Calculated properties

| crystal | space group | functional | formation energy per atom [eV atom⁻¹] |
|---|---|---|---|
| O2P2Sr5 | Pbcm | DFT-r2SCAN | -2.01 |
| Co6Sn5B2 | P-62m | DFT-r2SCAN | 0.00 |